At the r²SCAN level, MgSnS2 (space group P4/nmm) (on the lattice of MgSnSe2) shows a median energy of the optical transitions of 3.776 eV.